Computed values

We ran DFT-LDA on VTa2Nb2 [C2/m] and found that its unit-cell volume (10 atoms) is 163.5 Å³.
When TaGeSi [Cmmm, No. 65] is calculated with DFT (PBEsol), the unit-cell volume (12 atoms) is 181.7 Å³.
We ran r2SCAN meta-GGA on ZrRu2Sn [Fm-3m, No. 225] and found that its unit-cell volume (Z = 4) is 267.0 Å³.
We ran r2SCAN meta-GGA on LiYGaPN4 [I-4] and found that its unit-cell volume is 174.6 Å³ and its number of atoms in the cell is 16.